Formula	Symmetry	Theory	Result
InSnSb	P6₃mc, #186	r2SCAN+rVV10	ħω_p (intraband, unscreened) 5.11 eV; minimum unscreened ħω_p over polarizations 4.88 eV; lowest plasmon energy ħω_pl 13.44 eV; Q_LSP (−ε′/ε″) at 633 nm 0.77; solar absorptivity of the opaque material 29 %; visible light transmission (VLT) through a 10 nm film 13 %
TaAu₄	I4/mmm, #139	DFT (r2SCAN)	ħω_p (intraband, unscreened) 6.49 eV; minimum unscreened ħω_p over polarizations 5.50 eV; lowest plasmon energy ħω_pl 11.56 eV; Q_LSP (−ε′/ε″) at 633 nm 0.82; solar absorptivity of the opaque material 34 %; visible light transmission (VLT) through a 10 nm film 34 %
CaAgAl3	Cmcm	DFT (r2SCAN)	ħω_p (intraband, unscreened) 5.05 eV; minimum unscreened ħω_p over polarizations 4.60 eV; lowest plasmon energy ħω_pl 12.53 eV; solar absorptivity of the opaque material 38 %; visible light transmission (VLT) through a 10 nm film 22 %; width of the hyperbolic region 0.00 eV
LaRhPdSn₂	P4/nmm, #129	DFT (r2SCAN)	ħω_p (intraband, unscreened) 4.06 eV; minimum unscreened ħω_p over polarizations 3.14 eV; lowest plasmon energy ħω_pl 12.59 eV; Q_LSP (−ε′/ε″) at 633 nm 0.24; solar absorptivity of the opaque material 44 %; visible light transmission (VLT) through a 10 nm film 33 %
La₂FeCo	R3m, #160	r2SCAN+rVV10	ħω_p (intraband, unscreened) 2.94 eV; minimum unscreened ħω_p over polarizations 2.49 eV; lowest plasmon energy ħω_pl 10.52 eV; solar absorptivity of the opaque material 44 %; visible light transmission (VLT) through a 10 nm film 21 %; width of the hyperbolic region 0.00 eV
Bi3AsSe2	C2/c	r2SCAN+rVV10	ħω_p (intraband, unscreened) 6.57 eV; minimum unscreened ħω_p over polarizations 4.98 eV; lowest plasmon energy ħω_pl 6.42 eV; Q_LSP (−ε′/ε″) at 633 nm 0.48; solar absorptivity of the opaque material 24 %; visible light transmission (VLT) through a 10 nm film 11 %
MgTi₄InC₂	P6̄m2, #187	DFT (r2SCAN)	ħω_p (intraband, unscreened) 3.60 eV; minimum unscreened ħω_p over polarizations 1.55 eV; lowest plasmon energy ħω_pl 13.36 eV; solar absorptivity of the opaque material 48 %; visible light transmission (VLT) through a 10 nm film 27 %; width of the hyperbolic region 0.00 eV
Y3Ag8	C2/m	DFT (r2SCAN)	ħω_p (intraband, unscreened) 3.86 eV; minimum unscreened ħω_p over polarizations 3.01 eV; lowest plasmon energy ħω_pl 10.19 eV; Q_LSP (−ε′/ε″) at 633 nm 0.37; solar absorptivity of the opaque material 39 %; visible light transmission (VLT) through a 10 nm film 35 %
Sc₄PtGeO	Cmcm, #63	DFT (r2SCAN)	ħω_p (intraband, unscreened) 1.28 eV; minimum unscreened ħω_p over polarizations 0.73 eV; lowest plasmon energy ħω_pl 9.46 eV; solar absorptivity of the opaque material 51 %; visible light transmission (VLT) through a 10 nm film 28 %; width of the hyperbolic region 0.00 eV
Y₂PSe	R3̄m, #166	DFT (r2SCAN)	ħω_p (intraband, unscreened) 4.58 eV; minimum unscreened ħω_p over polarizations 3.84 eV; lowest plasmon energy ħω_pl 1.80 eV; width of the transparency window above the plasmon 0.45 eV; solar absorptivity of the opaque material 56 %; visible light transmission (VLT) through a 10 nm film 79 %
CeTcPH	P4/nmm	DFT (r2SCAN)	ħω_p (intraband, unscreened) 2.42 eV; minimum unscreened ħω_p over polarizations 1.59 eV; lowest plasmon energy ħω_pl 16.96 eV; solar absorptivity of the opaque material 51 %; visible light transmission (VLT) through a 10 nm film 32 %; width of the hyperbolic region 0.00 eV
CaAg₃Zn₂	P6₃/mmc, #194	DFT (r2SCAN)	ħω_p (intraband, unscreened) 6.47 eV; minimum unscreened ħω_p over polarizations 5.66 eV; lowest plasmon energy ħω_pl 3.02 eV; width of the transparency window above the plasmon 0.00 eV; Q_LSP (−ε′/ε″) at 633 nm 1.3; solar absorptivity of the opaque material 20 %